Q: What does r²SCAN give for LaCuAu11 (C2/m)?
A: The electronic DOS at the Fermi energy is 0.29 per eV per atom.

Q: What does r²SCAN give for Ti4SiB (P4/mcc)?
A: The electronic DOS at the Fermi energy is 0.83 per eV per atom.

Q: What does r²SCAN give for DyMgPd (P-62m)?
A: The electronic DOS at the Fermi energy is 0.80 per eV per atom.

Task: estimate the r²SCAN result for LaZnZr2N4 (Cmcm).
Answer: electronic DOS at the Fermi energy 0.17 per eV per atom

Task: estimate the r2SCAN+U result for Pu2HCl3 (C2/m).
Answer: electronic DOS at the Fermi energy 0.72 per eV per atom

Q: What does r²SCAN give for Y2CuAu3Ge4 (P-4m2)?
A: The electronic DOS at the Fermi energy is 0.31 per eV per atom.

Q: What does r²SCAN give for KZn3(CO3)4 (R32)?
A: The electronic DOS at the Fermi energy is 0.28 per eV per atom.

Task: estimate the r²SCAN result for Mg5Au3 (I4/mcm).
Answer: electronic DOS at the Fermi energy 0.30 per eV per atom

Q: What does r2SCAN+rVV10 give for Sn4Te3S (R-3m)?
A: The electronic DOS at the Fermi energy is 0.005 per eV per atom.

Q: What does r²SCAN give for Y3MgZn4 (R-3m)?
A: The electronic DOS at the Fermi energy is 0.53 per eV per atom.

Q: What does r²SCAN give for Cu6GaGe (P-6m2)?
A: The electronic DOS at the Fermi energy is 0.30 per eV per atom.

Q: What does r²SCAN give for Mg5ZnSn (P4/mmm)?
A: The electronic DOS at the Fermi energy is 0.33 per eV per atom.

Q: What does r²SCAN give for Hf3TaV8 (P3m1)?
A: The electronic DOS at the Fermi energy is 1.25 per eV per atom.

Q: What does r²SCAN give for CuInSeS (R3m)?
A: The electronic DOS at the Fermi energy is 0.16 per eV per atom.

Q: What does r²SCAN give for La6MgGa2 (Immm)?
A: The electronic DOS at the Fermi energy is 1.10 per eV per atom.

Q: What does r²SCAN give for Ti4VCo5 (P4/mmm)?
A: The electronic DOS at the Fermi energy is 0.51 per eV per atom.

Task: estimate the r²SCAN result for Sc3AgC (R-3c).
Answer: electronic DOS at the Fermi energy 0.91 per eV per atom

Task: estimate the r²SCAN result for Ca2MgRh4Ga3 (P-4m2).
Answer: electronic DOS at the Fermi energy 0.30 per eV per atom

Q: What does r²SCAN give for Y5TiAs6 (C2/m)?
A: The electronic DOS at the Fermi energy is 0.25 per eV per atom.

Task: estimate the r²SCAN result for HfTi5Zn6 (Immm).
Answer: electronic DOS at the Fermi energy 0.27 per eV per atom

Q: What does r2SCAN+rVV10 give for La2Al2I (P63/mmc)?
A: The electronic DOS at the Fermi energy is 0.36 per eV per atom.

Q: What does r²SCAN give for LaInGa (Imma)?
A: The electronic DOS at the Fermi energy is 0.47 per eV per atom.

Task: estimate the r²SCAN result for Y3Zn2Al7 (R-3m).
Answer: electronic DOS at the Fermi energy 0.29 per eV per atom

Q: What does r²SCAN give for Sc2Mg2CuAu2Zn (P-4m2)?
A: The electronic DOS at the Fermi energy is 0.52 per eV per atom.